Calculated properties

Compound  Symmetry  System  Theory  Remark  Defect formation energy [eV]
CaZr3N4  Pm-3m  neutral N vacancy, N-rich  r2SCAN meta-GGA  -  3.78
SnCdCu₂Se₂S₂  Fmm2, #42  neutral Cu vacancy, at the Cu-rich extreme  r2SCAN meta-GGA  -  0.47
Bi3O2S3  I4/mmm  neutral Bi vacancy, site 4e at 0 0 0.21, Bi-rich  r2SCAN+rVV10  -  1.92
Al₇Ag₂CaSr₂  C2/m, #12  neutral Sr vacancy, 36-atom simulation cell, with respect to the elemental phases  HSE06 hybrid DFT  doubtful: it includes the strain energy of another functional's geometry  2.08
Sn₂Au₃Ca₂  C2/m, #12  neutral Sn vacancy (13-fold site), 42-atom simulation cell, with respect to the elemental phases  r2SCAN meta-GGA  doubtful  1.29
α-Zr₂N₂S  -  neutral S vacancy, at the S-rich extreme  r2SCAN meta-GGA  -  3.91
Hf₆ScN₈  Fm3̄m, #225  neutral Sc antisite on the Hf site, 30-atom simulation cell, with respect to the elemental phases  HSE06 hybrid DFT  doubtful: it includes the strain energy of another functional's geometry  -0.30
Zn₃Cu₂Ca  P6/mmm, #191  neutral Cu vacancy, 36-atom simulation cell, with respect to the elemental phases  r2SCAN-L  doubtful: it includes the strain energy of another functional's geometry  0.63